Co5Cu2Li2O10 (#164) was studied in HSE06 hybrid DFT, where its bandgap calculated with the HSE06 hybrid functional equals 0.00 eV.
europium(II) orthophosphate (#166) was studied in HSE06 hybrid DFT, where its bandgap calculated with the HSE06 hybrid functional equals 3.21 eV.
Within HSE06 hybrid DFT, CsO8P2Ru (#12) is found to have a bandgap calculated with the HSE06 hybrid functional of 2.17 eV.
Within HSE06 hybrid DFT, LaMnO4Sr (#107) is found to have a bandgap calculated with the HSE06 hybrid functional of 0.11 eV.